DFT results

Compound	Symmetry	Case	Functional	Relative DMFT spectral weight of the magnetic ions at the poorer gap edge (taken as 0 for no gap or a gap set by a wide band) [%]	Electronic heat capacity coefficient by DMFT [mJ/(mol K²)]
cobalt beryllium boride CoBeB	Cc, #9	double counting: fixed, bands: r2scan, kelvin: 600	r2SCAN+DMFT at 600 K with a fixed double counting	0.00	2.7